monoclinic Na2PoO2(OH)4 in C2/c was studied in r2SCAN+rVV10, where its mh at 20° to [001] equals 5.3 m0 and its hole effective mass at 20° from the a* axis equals 31 m0.

monoclinic Rb2Sn3Cl8 in C2/m was studied in r2SCAN+rVV10, where its mh* (∥ b) equals 2.5 m0 and its effective mass of holes at 9° to the ab-plane normal equals 17 m0.